DFT results

Task: estimate the r2SCAN+U result for CrP₄O₁₂ (P1̄).
Answer: unit cell volume (34 atoms) 453.6 Å³

Task: estimate the PBEsol result for diamond cubic Si (Fd-3m).
Answer: cell volume V 160.4 Å³ and number of atoms in the cell 8